First-principles data

- Au5Cu6Si (Immm, orthorhombic): DFT (r2SCAN) real part of the dielectric function at 633 nm -13, absorptive part ε2 of the complex permittivity for 633 nm light 9.5
- In2TlNaBr8 (R32, rhombohedral): r2SCAN+rVV10 shifted to the HSE06 gap n∞ 1.89, high-frequency dielectric constant 3.57, RI at 589 nm 1.95, long-wavelength birefringence 0.022, Δn at 589 nm 0.027, Abbe number 22
- LuY7O12 (I212121), at 300 K: DFT (r2SCAN) phonon thermal conductivity along the a axis 10 W/mK, lattice thermal conductivity along the b axis 10 W/mK, κL,c 10 W/mK
- MnFe2Co8Ni (Cmm2), (010) surface, 5.2 Å film: DFT (r2SCAN) electronic density of states near the Fermi level (within about 0.2 eV) 0.768 states/eV per atom, spin polarization ratio near the Fermi energy -66.70 %, highest spin moment of any atom 3.373 μB